compound & space group & case & method & remark & result \\
\hline
orthorhombic AgPS & Pnma & Br$_{S}$ defect, in the growth that favours it most & r2SCAN with HSE06 band edges & - & formation energy with Fermi level at valence band top (charge +1) 0.93 eV; formation energy with Fermi level at valence band top (charge 0) 1.34 eV; formation energy with Fermi level at valence band top (charge -1) 1.93 eV \\
tetragonal NbV$_{3}$ & P4/nmm & - & RPA@r2SCAN & doubtful: it includes the strain energy of another functional's geometry & formation energy 0.0 eV/atom \\
calcium aluminum titanium oxide (Ca2AlTiO5) & Cc, No. 9 & - & r2SCAN+U & - & mean spins with what they induce (Ti) 1 μB \\
monoclinic CoAu$_{2}$F$_{8}$ & P2$_{1}$/c & - & r2SCAN+U & - & bulk over shear modulus 1.73; longitudinal sound speed 2.70 km/s; transverse sound speed 1.54 km/s; mean sound speed 1.72 km/s; Debye temperature 212 K; minimum lattice thermal conductivity 0.55 W/(m K) \\